First-principles data

Crystal	Symmetry	System	Theory	Remark	Result
BaMgPtGa2	Imm2, #44	-	r²SCAN	-	occupation n_5p per Ba atom 5.9; occupied Ba 5p band centre relative to EF -13.38 eV; occupation n_5d per Pt atom 9.3; occupied Pt 5d band centre relative to EF -3.14 eV; occupation n_4s per Ga atom 1.4; occupied Ga 4s band centre relative to EF -6.06 eV
amorphous WYAlP (atomic ratio W:Y:Al:P = 51:20:12:17)	-	-	r²SCAN	a learned potential made the glass; the alloy has partly unmixed; not converged	Seebeck coefficient at 300 K -2.2 uV/K
Ru5AlGe4	P4/mmm, #123	-	r²SCAN	-	Im ε_inter at ħω = 0.5 eV 28; Im ε_inter at ħω = 0.75 eV 11; Im ε_inter at ħω = 1 eV 8.8; Im ε_inter at ħω = 1.25 eV 12; Im ε_inter at ħω = 1.5 eV 12; Im ε_inter at ħω = 2 eV 13
strontium orthogermanate (Sr2GeO4)	P2_1/c, #14	at 300 K	r²SCAN	-	κph ∥ a 1.8 W/m·K; LTC along the b-axis 2.5 W/m·K; lattice thermal conductivity κl in the c direction 1.8 W/m·K
C2H7NS	Cc	-	r²SCAN+rVV10	without LO-TO splitting	highest-frequency Γ mode without LO–TO splitting 3088 1/cm
Zn2AsI	I-42d	-	r²SCAN	-	G-modulus 18 GPa; E-modulus 48 GPa
Ca2Ag2Ga	C2/m, #12	-	r²SCAN	-	Im ε_inter at ħω = 3 eV 5.1; Im ε_inter at ħω = 5 eV 4.1
RuGe(100) [P2_13]/SnO2(100) [P4_2/mnm] stack	-	-	r²SCAN+rVV10 with HSE06 band edges	-	valence band offset ΔEv (positive if lower in SnO2) 2.97 eV; conduction band offset ΔEc (positive if lower in SnO2) 0.664 eV
CuGa3AsPTe2	I212121	-	PBEsol	-	enthalpy of formation -0.3 eV/atom
Na4Al3Cr(P2O7)4	P1, #1	-	r²SCAN+U	-	formation energy relative to the convex hull 1 meV per atom; volumetric mass density 3.15 g/cc
InSnBr2Cl	Imm2	-	r²SCAN+rVV10	-	mh* (∥ c) 0.13 mₑ; hole effective mass along the b axis 0.81 mₑ; hole effective mass along the a axis 0.95 mₑ
Ba6NiPd(0001) slab	P-31c, #163	top layer a half layer of Pd, then 3 Ba	r²SCAN	-	work function Φ 2.8 eV